Computed values

Formula & Space group & Theory & Calculated energy gap [eV] \\
\hline
ZrSn₂Te₂Se₄ & Cm, #8 & HSE06+D3(BJ) & 0.00 \\
AgCuO₂ & P2₁/c, #14 & HSE06 & 0.97 \\